Simulation summary

With r2SCAN, we obtain for tetragonal Ca5Mg4Al (space group P4/mmm, No. 123) an enthalpy of formation of -0.1 eV atom⁻¹.
With vdW-DF-cx, we obtain for monoclinic Li3BC2 (space group C2/m, No. 12) an enthalpy of formation of -0.2 eV atom⁻¹.
With r2SCAN, we obtain for orthorhombic CeTcSi (space group Pnma, No. 62) an enthalpy of formation of -0.6 eV atom⁻¹.
Calculations on tetragonal CsCo2S2 (space group I4/mmm, No. 139) with r2SCAN yield an enthalpy of formation of -0.7 eV atom⁻¹.